Simulation summary

Within DFT (PBE), SnCdSeTe [P4/mmm, tetragonal] is found to have a unit cell volume (Z = 1) of 115.0 Å³.
scandium(III) sulfide (Sc$_{2}$S$_{3}$) [R$\bar{3}$c, rhombohedral] was studied in GAM, where its unit cell volume (hexagonal axes) equals 645.5 Å³ and its number of formula units Z equals 6.